formula	space group	case	functional	remark	result
P63/mmc Mg(0001) on I-42d MgSiAs2(110)	-	-	r²SCAN+rVV10 with HSE06 band edges	this method failed a lab check: a barrier's change between two metals on one substrate	electron injection barrier 0.543 eV; hole injection barrier 1.21 eV
C10H18O6Zn	P21/c	-	r²SCAN+rVV10	-	electron effective mass for density of states calculations 5.8 mₑ; effective density of states at the conduction band edge at 300 K 3.5e+20 cm^-3; energy separation to the next conduction band 0.00 eV; hole mass 20 mₑ; density of states effective mass of holes 16 mₑ; N_V (300 K) 1.6e+21 cm^-3
stillwellite-type LaSiBO5	P31	-	r2SCAN	-	Pugh's ratio B/G 2.17; P-wave velocity V_P 7.19 km s⁻¹; transverse wave speed c_T 3.84 km s⁻¹; average elastic wave velocity v_m 4.29 km s⁻¹; Debye temperature T_D 565 K; amorphous limit of the lattice thermal conductivity 1.6 W/(m K)
ZnGa2Se4	P-42m	N on Se's site, in the growth that favours it most	r²SCAN with HSE06 band edges	further charges may be stable	formation energy (E_F = E_g/2) 2.48 eV
ZnInBi	F-43m	-	r²SCAN+rVV10	-	elastic shear modulus 10.5 GPa; E 29.4 GPa; negative ratio of transverse to axial strain 0.40; volumetric mass density 8.23 g/cc; bulk modulus (K) 51.1 GPa; universal elastic anisotropy index 2.3
AlZn3Sc6	P21/m	-	r2SCAN	-	formation energy per atom -0.31 eV atom⁻¹
C12H11ClN4O	P-1	-	r²SCAN+rVV10	-	magnitude of e²qQ/h at the Cl site 69.1 MHz; highest ν_NQR(Cl) 35.1 MHz
LiAlCr4Te8	F-43m	-	r²SCAN+rVV10	-	electron effective mass for density of states calculations 0.53 mₑ; effective density of states at the conduction band edge at 300 K 9.7e+18 cm^-3; energy offset of the next same-spin conduction band 0.00 eV; exchange splitting between the conduction band minima of the two spin channels 0.02 eV; hole mass 1.1 mₑ; density of states effective mass of holes 1.5 mₑ
Sn4CaTe5	I4/mmm	119Sn Mössbauer spectrum	r²SCAN+rVV10	-	average isomer shift relative to CaSnO3 or SnO2 3.54 mm/s
Ca8As5P	I-4	Ge on the As site (site 1 of 2), 1 in 10	LDA	doubtful: it includes the strain energy of another functional's geometry	energy of substitution 1.56 eV
Pa2BaK2O7	I4/mmm	-	HSE06	-	theoretical E_gap 5.03 eV
Cd2SiO4	Fddd	neutral Cd-on-Si antisite, 28-atom cell	r2SCAN	-	average outward movement of the atoms coordinating the defect site 0.397 Å; maximum host-atom displacement 0.452 Å
TiAlN2(001) [P4/mmm] [rock salt (100)]/gallium(111) [Cmce] interface	-	-	r²SCAN+rVV10	-	interfacial work of separation 1.65 J/m^2; closest atomic contact across the interface 2.23 Å; Φ(film) − Φ(substrate) -2.60 eV
BiNiTm	F-43m	at 600 K	r2SCAN	-	lattice contribution to the thermal conductivity 5.9 W/(m K); lattice thermal conductivity without isotope scattering 5.9 W/(m K); κ_ph with boundary scattering for 100 nm grains 4.2 W/(m K); thermal diffusivity due to phonons 3.1 mm²/s; constant-volume heat capacity 1.91 MJ/(m³ K); heat-capacity-weighted relative anharmonic linewidth (% of phonon frequency) 1.8
RaCoP2O7	P-1	-	r²SCAN+U shifted to the HSE06 gap	-	optical absorption edge at 1 μm⁻¹ (direct transitions only) 5.32 eV; theoretical absorption onset relative to the band gap 0.37 eV; α_dir(589 nm) 0.00 per μm; ideal solar cell efficiency for a 0.5 μm thick absorber with direct absorption only 0.0 %
AuCsF6	R-3	-	vdW-DF-C09	-	volume per atom 15.7 Å³ per atom
LaRhAl4Ge2	P4/mmm	-	r2SCAN	-	product of resistivity and electron mean free path along the least favourable axis 38.1 ×10⁻¹⁶ Ω m²
Cd2Tl5Te5	C2/m	-	r²SCAN+rVV10, from the Fermi surface	-	⟨ω_p⟩ 2.18 eV
Pt2S3	R-3m	-	r²SCAN+rVV10	-	electronic density of states N(E_F) with SO coupling 0.21 per eV per atom; E_coh with spin-orbit coupling 4.46 eV atom⁻¹
Al2MnTe4	Fd-3m	-	r²SCAN+rVV10	-	modulus of the Mn atomic spin moment with SO coupling 4.30 Bohr magnetons
AuK3Br2	Immm	-	r2SCAN	-	bulk modulus 15 GPa
ZnCu6Ge	P-6m2	-	r2SCAN	-	unscreened plasma energy of the conduction electrons 7.03 eV; minimum Drude plasma frequency over polarization directions 6.51 eV; energy of the lowest-lying plasmon 13.87 eV; plasmonic FOM (−Re ε/Im ε) at 633 nm 1.5; absorptance averaged over the solar spectrum in the opaque limit 24 %; visible light transmittance of a 10 nm film 34 %
GeS2	I-42d	-	r2SCAN	signs depend on the cell's orientation	piezoelectric matrix element e14 (stress-charge form) 0.00 C m⁻²; piezoelectric matrix element e36 (stress-charge form) 0.15 C m⁻²
CuTl3F6	R-3m	-	r2SCAN	-	closest Cu–F contact distance 1.91 Å; closest Tl–F contact distance 2.58 Å
TiTe5	Cmcm	-	r²SCAN+D4	-	energy of exfoliation 14.4 meV Å⁻²; E_exf (no vdW term) 4.31 meV Å⁻²
Ni2PdCo(100) surface	I-4m2	3.6 Å film	PBEsol+DMFT	-	largest screened d-shell local moment in the paramagnetic phase 1.794 Bohr magnetons; instantaneous d-shell moment (maximum over sites) 1.928 Bohr magnetons
ZrTa2C2	Immm	-	r²SCAN+rVV10	-	work of adhesion to Cu(111) (r2SCAN+rVV10) 3.67 J/m^2; ratio of work of adhesion to work of cohesion for the interface with Cu(111) (DFT, r2SCAN+rVV10) 0.99
α-quartz SiO2	P3221	Al on Si's site next to interstitial H	HSE06	Al_Si–H_i(-2) is lower with its parts further apart; shallow levels aren't counted	q_min (most negative stable charge) -2 e
Ag12Au3Ga	P4/mmm	-	r2SCAN	-	average volume of silver atoms by Bader partitioning 16.7 Å3; average volume of gold atoms by Bader partitioning 19.9 Å3; average volume of gallium atoms by Bader partitioning 15.6 Å3
Ti2AlN	P63/mmc	-	r2SCAN	-	elongation of the equilibrium crystal habit 1.31; flatness of the Wulff construction 1; percentage area of the main crystallographic form in the equilibrium habit 43.2 %; average surface energy of the equilibrium crystal shape 2.08 J/m^2; 5 nm particle formation energy -1.068 eV atom⁻¹; sphericity of the Wulff shape 0.92
Cu9Mg2Ca	P63/mmc	-	r2SCAN	-	average volume of calcium atoms by Bader partitioning 12.8 Å3; average volume of magnesium atoms by Bader partitioning 6.4 Å3; average volume of copper atoms by Bader partitioning 16.3 Å3
CrAg5Cl8	Cmmm	-	r²SCAN+U	-	E_above_hull 14 meV per atom; volumetric mass density 4.40 g/cc